Calculated properties

K2Be2F7 (C2/m) by r2SCAN -> calculated bandgap energy 0.0 eV
LaMg2GeSi (No. 107) by r2SCAN -> stiffness matrix element C11 133 GPa, stiffness matrix element C12 32.9 GPa, stiffness matrix element C13 39.2 GPa, stiffness matrix element C33 112 GPa, stiffness matrix element C44 38.7 GPa, stiffness matrix element C66 53.3 GPa